| compound | space group | method | result |
|---|---|---|---|
| Ca6BiSbN2 | Fm-3m | DFT (LDA) | unit-cell volume 875.5 Å³; number of formula units Z 4 |
| Sn3Ge2C | Imm2, No. 44 | PET-OMat-S (machine-learned potential) | unit-cell volume (12 atoms) 295.3 Å³ |
| SrTaNO2 | Ima2 | PET-OMAD-S (machine-learned potential) | unit-cell volume (20 atoms) 258.8 Å³; volume per atom 12.94 Å³ |
| tantalum lead sulfide (Ta2Pb15S3) | P-6m2, No. 187 | r2SCAN+rVV10 | unit-cell volume (20 atoms) 539.2 Å³ |
| Mg13Se7S6 | P63 | DFT-r2SCAN | unit-cell volume (52 atoms) 1277 Å³ |
| MoON | I41md | DFT-r2SCAN | unit-cell volume (Z = 4) 151.2 Å³; volume per atom 12.60 Å³ |
| Nb-Ni compound Nb2Ni | I4/mcm, No. 140 | MACE-MPA-0 (machine-learned potential) | unit-cell volume (12 atoms) 192.0 Å³ |
| FeSi-type RuSi | - | SevenNet-0 (machine-learned potential) | unit-cell volume (Z = 4) 103.7 Å³; volume per atom 12.96 Å³ |